Calculated properties

* Br6 S1 Zn4 (F-43m, #216): r²SCAN+rVV10 conventional cell volume 1300 Å³, number of atoms in the cell 44, volume per atom 29.55 Å³
* Ge1 Mg1 Rh2 (P4/mmm, #123): r2SCAN unit cell volume 55.64 Å³, number of atoms in the cell 4, volume per atom 13.91 Å³
* Hf1 Ni1 (Pnma, #62): r2SCAN cell volume V 255.8 Å³, number of formula units Z 8
* Ag1 La3 S7 Si1 (P63, #173): HSE06 cell volume (Z = 2) 550.8 Å³, volume per atom 22.95 Å³
* Mn4N (tetramanganese nitride) (Pm-3m, #221): PBEsol (remark: doubtful) unit cell volume 50.21 Å³, number of atoms in the cell 5
* Au1 Sr2 (Pnnm, #58): HSE06 unit cell volume 255.6 Å³, number of formula units Z 2
* In2SeS (Cm): PET-MAD-S 1.6+D3(BJ) (machine-learned potential) unit cell volume 221.3 Å³, number of formula units Z 2
* Ag1 Al4 Ni3 (Im-3m, #229): PET-OMat-S (machine-learned potential) conventional cell volume 209.4 Å³, number of atoms in the cell 16
* Al1 Ni1 Zr2 (Pmm2, #25): HISS unit cell volume 71.92 Å³, number of formula units Z 1, volume per atom 17.98 Å³
* Gd1 Sc4 (I4/mmm, #139): PBEsol conventional cell volume 247.7 Å³, number of formula units Z 2
* Nb2S3Se (P3m1): optB88-vdW volume of the unit cell 124.7 Å³, number of formula units Z 1
* Cs1 Ge2 I6 K1 (R3m, #160): r2SCAN cell volume (hexagonal axes) 1335 Å³, number of formula units Z 3
* Pt1 Ra2 (P-3m1, #164): r2SCAN cell volume (3 atoms) 148.6 Å³
* NbPt2Al (P4/mmm): AM05 volume of the unit cell (Z = 1) 59.72 Å³, volume per atom 14.93 Å³
* GaO (gallium monoxide) (Immm, #71): SCAN unit cell volume (8 atoms) 107.1 Å³
* B1 Na2 Pt2 (Pbam, #55): r2SCAN cell volume V (10 atoms) 159.2 Å³